Within r²SCAN, ScPdSi (Pnma) is found to have a C44 of 83.7 GPa, a C55 of 54.4 GPa and a C66 of 53.0 GPa.

Within r²SCAN, monoclinic ScPd2Au6 (C2/m, no. 12) is found to have a C11 of 185 GPa, a C12 of 141 GPa, a C13 of 127 GPa, a C22 of 191 GPa, a C23 of 131 GPa and a C33 of 190 GPa.

Sr7Pd2Ag2 (Imm2) was studied in r²SCAN, where its C44 equals 7.5 GPa, its C55 equals 15.7 GPa and its C66 equals 17.2 GPa.

orthorhombic CaZnZr2N4 (Cmcm, no. 63) was studied in r²SCAN, where its C11 equals 398 GPa, its C12 equals 68.4 GPa, its C13 equals 73.7 GPa, its C22 equals 331 GPa, its C23 equals 84.9 GPa and its C33 equals 303 GPa.

Within r²SCAN, BaPtSi2 (Pmmn) is found to have a C11 of 156 GPa, a C12 of 87.3 GPa, a C13 of 24.8 GPa, a C22 of 120 GPa, a C23 of 38.6 GPa and a C33 of 111 GPa.

triclinic zinc hexafluoroantimonate (P-1, no. 2) was studied in r2SCAN+rVV10, where its C44 equals 20.9 GPa, its C55 equals 22.7 GPa, its C66 equals 18.5 GPa, its C14 equals -5.1 GPa, its C15 equals -2.7 GPa and its C16 equals 1.5 GPa.

tetragonal TaPd2Pt (I4/mmm, no. 139) was studied in r²SCAN, where its C11 equals 336 GPa, its C12 equals 234 GPa, its C13 equals 186 GPa, its C33 equals 348 GPa, its C44 equals 121 GPa and its C66 equals 141 GPa.

triclinic C30H28Co2N6O10 (P-1, no. 2) was studied in r2SCAN+rVV10, where its C11 equals 34.2 GPa, its C12 equals 22.2 GPa, its C13 equals 15.5 GPa, its C22 equals 99.2 GPa, its C23 equals 11.7 GPa and its C33 equals 29.8 GPa.

V3CAs (Cmcm) was studied in r²SCAN, where its C11 equals 302 GPa, its C12 equals 151 GPa, its C13 equals 147 GPa, its C22 equals 226 GPa, its C23 equals 165 GPa and its C33 equals 418 GPa.

Within r²SCAN, Ti4Pd3Cu4 (Immm) is found to have a C11 of 188 GPa, a C12 of 170 GPa, a C13 of 102 GPa, a C22 of 197 GPa, a C23 of 140 GPa and a C33 of 257 GPa.

Within r²SCAN, monoclinic Mo3Al4Ge2 (C2, no. 5) is found to have a C46 of 4.4 GPa.

La2MgRh4As3 (P-4m2) was studied in r²SCAN, where its C11 equals 195 GPa, its C12 equals 84.1 GPa, its C13 equals 120 GPa, its C33 equals 142 GPa, its C44 equals 56.7 GPa and its C66 equals 61.7 GPa.

Within r²SCAN, rhombohedral MgGa2As2 (R-3m, no. 166) is found to have a C11 of 129 GPa, a C12 of 38.2 GPa, a C13 of 33.2 GPa, a C33 of 126 GPa, a C44 of 30.8 GPa and a C14 of 4.2 GPa.

cubic Au7Ge (Fm-3m, no. 225) was studied in r²SCAN, where its C11 equals 154 GPa, its C12 equals 131 GPa and its C44 equals 20.2 GPa.

Within r²SCAN, orthorhombic Li4La3Ge4 (Immm, no. 71) is found to have a C11 of 123 GPa, a C12 of 39.4 GPa, a C13 of 27.0 GPa, a C22 of 90.1 GPa, a C23 of 21.2 GPa and a C33 of 130 GPa.

rhombohedral Ti3RuS6 (R-3, no. 148) was studied in r²SCAN, where its C11 equals 174 GPa, its C12 equals 49.3 GPa, its C13 equals 60.2 GPa, its C33 equals 166 GPa, its C44 equals 79.3 GPa and its C14 equals -2.5 GPa.